Simulation summary

We ran Boltzmann equation in r2SCAN+rVV10 on P3Rb5Sn in P2_1/c (temperature: 300) and found that its directionally averaged lattice thermal conductivity κ_L at 300 K from the r2SCAN phonon BTE is 0.36 W m⁻¹ K⁻¹, its smallest principal value of the lattice thermal conductivity tensor at 300 K from the Boltzmann transport equation with r²SCAN is 0.32 W m⁻¹ K⁻¹, its ratio of κ_L in the most conductive direction to that in the least conductive at 300 K (Boltzmann transport, r²SCAN) is 1.20, its average frequency-normalised phonon broadening at 300 K from r2SCAN including dispersion interactions is 4.7 % and its relative coherence contribution to the lattice thermal conductivity at 300 K (dispersion-corrected r2SCAN) is 49 %.

When Ba2GaRbSe4 in Pnma (temperature: 300) is calculated with Boltzmann equation in r2SCAN, the directionally averaged lattice thermal conductivity κ_L at 300 K from the r2SCAN phonon BTE is 0.43 W m⁻¹ K⁻¹, the smallest principal value of the lattice thermal conductivity tensor at 300 K from the Boltzmann transport equation with r²SCAN is 0.40 W m⁻¹ K⁻¹, the ratio of κ_L in the most conductive direction to that in the least conductive at 300 K (Boltzmann transport, r²SCAN) is 1.19 and the average frequency-normalised phonon broadening at 300 K at the r2SCAN level is 4.7 %.

When O3W in Aea2 (temperature: 300) is calculated with Boltzmann equation in r2SCAN, the directionally averaged lattice thermal conductivity κ_L at 300 K from the r2SCAN phonon BTE is 4.29 W m⁻¹ K⁻¹, the smallest principal value of the lattice thermal conductivity tensor at 300 K from the Boltzmann transport equation with r²SCAN is 2.16 W m⁻¹ K⁻¹, the ratio of κ_L in the most conductive direction to that in the least conductive at 300 K (Boltzmann transport, r²SCAN) is 3.68, the average relative linewidth ⟨Γ/ω⟩ at 300 K from the r2SCAN phonon Boltzmann equation is 1.91 % and the off-diagonal share of the lattice thermal conductivity at 300 K from r2SCAN Boltzmann transport is 19.63 %.